When zinc monoselenide (P4_2/mnm, tetragonal) (ε_biax = -0.75% in the (100) plane) is calculated with r2SCAN, the m_e* is 0.14 m_0. Experiment gives unstrained ZnSe (F-43m) an electron mass of 0.14 m_e (298 K). When the point defect Se_In in In2Te2Se (Cc, monoclinic) (Wyckoff site 4a, x = 0.05, y = 0.26, z = 0.51) is calculated with r2SCAN+rVV10 with HSE06 band edges, the zero-phonon line for electron capture in charge state 0 is 0.98 eV, the d_FC (electron capture, initial charge state 0) is 0.39 eV, the average phonon energy for electron capture in charge state 0 is 16 meV, the S (Huang–Rhys, lower bound) for e⁻ capture at q = 0 is 23.6, the classical barrier height E_b for radiationless electron capture at defect charge 0 is 0.23 eV and the luminescence band maximum for radiative capture of an electron by the defect with charge 0 is 0.59 eV. When FeCr(PO4)2 (P2_1/m, monoclinic) is calculated with r2SCAN+U, the elastic constant C11 is 156 GPa, the elastic constant C12 is 25.1 GPa, the elastic constant C13 is 53.0 GPa, the elastic constant C22 is 171 GPa, the elastic constant C23 is 15.6 GPa and the elastic constant C33 is 176 GPa. We ran r2SCAN+rVV10 on a film of cubic NbC (100) on monoclinic Co2Al9 (001) and found that its ideal work of separation is 2.15 J m⁻², its minimum interfacial distance is 2.18 Å and its work function of NbC minus that of Co2Al9 is -0.428 eV. We ran r2SCAN+rVV10 on a film of cubic PbTe (100) on cubic BaSnO3 (100) and found that its ideal work of separation is 0.747 J m⁻², its minimum interfacial distance is 2.54 Å and its interface dipole is 0.208 eV. We ran r2SCAN with HSE06 band edges on the point defect Zn_Ga in CuMg2GaSe4 (I-42m, tetragonal) (at the allowed chemical potentials that minimize its formation energy) (remark: further charges may be stable) and found that its energy of formation for net charge 0 with the electron chemical potential at the VBM is 0.82 eV and its energy of formation for net charge -1 with the electron chemical potential at the VBM is 1.35 eV. When Pd5Zn (Cmmm) is calculated with PBEsol, the electronic density of states near the Fermi level (within about 0.2 eV) is 1.062 states/eV per atom, the G_VRH is 58.20 GPa, the Hill Young's modulus E_H is 158.6 GPa, the Poisson's ratio from the Hill-averaged bulk and shear moduli is 0.362, the speed of sound (longitudinal, polycrystalline) is 4.825 km s⁻¹ and the v_t (polycrystal) is 2.244 km s⁻¹. We ran r2SCAN on SrPd3Si5 (Pmmn) and found that its mean atomic volume is 17.3 Å^3/atom. When FeOBr (Pmmn) is calculated with r2SCAN+U+rVV10, the m_e* is 2.70 m_0. When Ca2Mg7 (R-3m) is calculated with r2SCAN (remark: metallic, and in good metals electrons carry most of the heat), the B/G ratio is 1.35, the longitudinal acoustic velocity is 6.17 km s⁻¹, the transverse sound velocity is 3.77 km s⁻¹, the average sound speed v_avg is 4.16 km s⁻¹, the T_Debye is 412 K and the minimum lattice contribution to the thermal conductivity is 0.84 W/(m·K). We ran HSE06 on TiSn2O4 (P4_2/mbc, tetragonal) and found that its valence band complexity factor N_v*K* from HSE06 is 3.4, its m_h* in the lightest direction (HSE06) is 1.26 m_0, its m_h* in the heaviest direction (HSE06) is 1.52 m_0, its HSE06 minimum direct VB1–VB2 splitting near the VBM is 0.00 eV, its assured hole complexity factor calculated with the HSE06 hybrid functional is 3.4 and its assured hole density-of-states effective mass (HSE06) is 3.03 m_0. When Li on Be's site next to Li on Be's site in wurtzite BeO (P63mc) is calculated with r2SCAN, the (-1/-2) level relative to the valence band maximum is 1.48 eV.